compound, symmetry, functional, result
TlCuAsSe3, P21/m, r²SCAN+rVV10, As 4s-band center vs. E_F (occupied states) -10.27 eV; per-atom electron population of the occupied As(4p) states 2.7; per-atom electron population of the occupied Se(4p) states 4.4; Se 4p-band center vs. E_F (occupied states) -2.74 eV
Ag2BiGeTe4, "I-42m, tetragonal", r²SCAN+rVV10, Te 5p-band center vs. E_F (occupied states) -3.10 eV
MnSn3Se4, Cmmm, r²SCAN+rVV10, Se 4p-band center vs. E_F (occupied states) -3.97 eV
PaHSeCl, "R3m, rhombohedral", r²SCAN+rVV10, Se 4p-band center vs. E_F (occupied states) -3.12 eV; per-atom electron population of the occupied Cl(3p) states 5.2; Cl 3p-band center vs. E_F (occupied states) -5.81 eV
Y8As3PS4, "R-3m, rhombohedral", r2SCAN, P 3p-band center vs. E_F (occupied states) -3.43 eV; per-atom electron population of the occupied S(3p) states 4.7; S 3p-band center vs. E_F (occupied states) -5.27 eV
PdSbTe4, "P2/m, monoclinic", r²SCAN+rVV10, Te 5s-band center vs. E_F (occupied states) -11.53 eV; per-atom electron population of the occupied Te(5p) states 4.1; Te 5p-band center vs. E_F (occupied states) -3.22 eV
CsCe2S6, "Amm2, orthorhombic", r²SCAN+rVV10, S 3p-band center vs. E_F (occupied states) -3.18 eV
SnTe5, C2/m, r²SCAN+rVV10, Te 5p-band center vs. E_F (occupied states) -2.61 eV
Ba2GaSbAs, "P2_1/m, monoclinic", r²SCAN+rVV10, Sb 5s-band center vs. E_F (occupied states) -9.38 eV; per-atom electron population of the occupied Sb(5p) states 4.0; Sb 5p-band center vs. E_F (occupied states) -2.51 eV; per-atom electron population of the occupied As(4s) states 1.7; As 4s-band center vs. E_F (occupied states) -10.27 eV; per-atom electron population of the occupied As(4p) states 4.5
Ag3Sn2GeTe6, "C2/m, monoclinic", r²SCAN+rVV10, Ge 4s-band center vs. E_F (occupied states) -7.52 eV; per-atom electron population of the occupied Ge(4p) states 2.2; per-atom electron population of the occupied Te(5s) states 1.8; Te 5s-band center vs. E_F (occupied states) -11.28 eV; per-atom electron population of the occupied Te(5p) states 4.4; Te 5p-band center vs. E_F (occupied states) -2.84 eV
AgBi2SnSe5, "Cmc2_1, orthorhombic", r²SCAN+rVV10, Sn 5s-band center vs. E_F (occupied states) -6.64 eV; per-atom electron population of the occupied Sn(5p) states 2.0; per-atom electron population of the occupied Se(4p) states 4.5; Se 4p-band center vs. E_F (occupied states) -2.93 eV
Bi2CuTiS5, "Cmc2_1, orthorhombic", r²SCAN+rVV10, Ti 3d-band center vs. E_F (occupied states) -3.33 eV; per-atom electron population of the occupied S(3p) states 4.7; S 3p-band center vs. E_F (occupied states) -3.99 eV